{"formula": "S2 Sc3 Se2", "sg": "C2/m", "xc": "r2SCAN", "net magnetic moment per formula unit [μB]": 0.00}
{"formula": "Br6 Cu1 Hg1 Rb2", "sg": "P2₁/c", "xc": "r2SCAN+rVV10", "net magnetic moment per formula unit [μB]": 0.00}
{"formula": "Dy1 Ga1 Hg1", "sg": "P6₃mc", "xc": "PBEsol", "remark": "4f moments left out", "net magnetic moment per formula unit [μB]": 0.00}
{"formula": "Nb4V12Au8C11", "sg": "P3m1", "xc": "r2SCAN", "net magnetic moment per formula unit [μB]": 0.00}